HSE06 gives the (111) surface of YNiSb [F-43m] (ending in Sb over Ni, from the bulk band edges) a surface ionization energy of 5.1 eV. r2SCAN predicts that Sr5Ga5Sn [P-6m2] has a shear modulus of 23.6 GPa, a Young's modulus of 59.1 GPa, a Poisson ratio of 0.25, a density of 4.96 g/cm³, a hydrostatic bulk modulus of 39.5 GPa and a universal anisotropy index of 0.04.